DFT results

Within HSE06+D3(BJ), CH₂ClI (#33) (+1% biaxial strain in the (001) plane) is found to have a calculated smallest direct gap of 4.738 eV and a hole mass (harmonic mean over directions) of 2.685 m_e.

Within GW (G0W0@PBEsol), Al₅PAsSb₃ (#44) is found to have a calculated smallest direct gap of 1.573 eV.

PbTi₃O₇ (#11) (+3% uniaxial strain along [010]) was studied in r²SCAN, where its calculated smallest direct gap equals 2.705 eV.

Within PBE0, Ag₄SiGeSe₆ (#8) is found to have a calculated smallest direct gap of 1.028 eV.

Within v2-sregTM, B4PAsSb2 (R3m) is found to have a calculated smallest direct gap of 1.343 eV.

Within HISS, Mg2Cd5S7 (R3m) is found to have a calculated smallest direct gap of 2.955 eV.

Within HSE06, the (11-20) facet of InGeGaTe₃ (#156) (6.3 Å film) is found to have a calculated smallest direct gap of 0.684 eV.

AgAu₂TeSe₃I (#8) (+3% uniaxial strain along [001]) was studied in HSE06, where its calculated smallest direct gap equals 1.512 eV.

Within HSE06, Na₂LiSbSe₄ (#82) (on the lattice of Na2LiPSe4) is found to have a calculated smallest direct gap of 2.248 eV, a hole mass (harmonic mean over directions) of 0.872 m_e and a median energy of the optical transitions of 6.101 eV.

In3AlAs4 (P3m1) (+0.75% biaxial strain in the (0001) plane) was studied in DD-RSH-CAM, where its calculated smallest direct gap equals 0.815 eV.

AuAlS₂ (#13) (+2.25% uniaxial strain along [001], other dimensions held) was studied in N12, where its calculated smallest direct gap equals 1.730 eV.

half-Heusler lithium zinc arsenide (#216) (at 3 GPa) was studied in B1WC, where its calculated smallest direct gap equals 1.789 eV. When LiZnAs (F-43m) at ambient pressure is measured, the band gap is 1.51 eV.